DFT results

When Ta2RuCo3Ni2 (Cmmm) is calculated with DFT (r2SCAN) (remark: another spin order may be lower), the total spin moment per formula unit is 2.62 μB. We ran r²SCAN+rVV10 on Rb2Ba3Ag18 (R-3m) and found that its total spin moment per formula unit is 0.00 μB. When Pd2In2O7 (Fd-3m) is calculated with r²SCAN+rVV10, the total spin moment per formula unit is 0.00 μB. When BaPt (P-6m2) is calculated with DFT (PBE), the total spin moment per formula unit is 0.00 μB. We ran r²SCAN+rVV10 on KPdBi (Cmcm) and found that its total spin moment per formula unit is 0.00 μB. When Ba2SrRuO6 (Fm-3m) is calculated with DFT (r2SCAN), the total spin moment per formula unit is 2.0 μB. When high-temperature Na2Ti3Cl8 is calculated with r²SCAN+U (remark: the magnetic order is undecided), the total spin moment per formula unit is 2.00 μB. We ran PBE+U on K2BaV4O12 (I-4) and found that its total spin moment per formula unit is 0.00 μB. We ran r²SCAN+U+rVV10 on TlCeVCl6 (P-31c) and found that its total spin moment per formula unit is 0.00 μB. When Ba2NbMoO6 (Fm-3m) is calculated with WC (remark: not the ground state), the total spin moment per formula unit is 0.20 μB. When Ni5Si (C2/m) is calculated with DFT (r2SCAN), the total spin moment per formula unit is 1.60 μB. When CoAg7 (I4/mmm) is calculated with DFT (LDA), the total spin moment per formula unit is 0.00 μB. We ran DFT (r2SCAN) on Ti8W2Ir (C2/m) (remark: the magnetic order is undecided) and found that its total spin moment per formula unit is 0.00 μB. We ran DFT (r2SCAN) on InHf3N5 (Cm) and found that its total spin moment per formula unit is 0.00 μB. We ran DFT (r2SCAN) on Mn3Co3Al5Ge (Cmm2) (remark: another spin order may be lower) and found that its total spin moment per formula unit is 7.58 μB. When pyrochlore cadmium pyroantimonate is calculated with r²SCAN+rVV10, the total spin moment per formula unit is 0.00 μB. We ran DFT (r2SCAN) on Ru2MnAl (P4/mmm) and found that its total spin moment per formula unit is 0.00 μB. We ran DFT (PBE) on K2FeGaAs2 (Cmce) and found that its total spin moment per formula unit is 0.00 μB. We ran DFT (PBEsol) on Fe3In2 (R-3m) and found that its total spin moment per formula unit is 6.31 μB. When AcRh2Zn2 (I4/mmm) is calculated with DFT (PBE), the total spin moment per formula unit is 0.00 μB. When CrO(PO4) (Ama2) is calculated with r²SCAN+U, the total spin moment per formula unit is 0.00 μB. We ran r²SCAN+rVV10 on PaCI (P4/nmm) and found that its total spin moment per formula unit is 0.00 μB. We ran DFT (r2SCAN) on plutonium diselenide (P4/nmm) and found that its total spin moment per formula unit is 4.92 μB. When Ti3RhMnCo (I4/mmm) is calculated with DFT (r2SCAN) (remark: another spin order may be lower), the total spin moment per formula unit is 0.97 μB.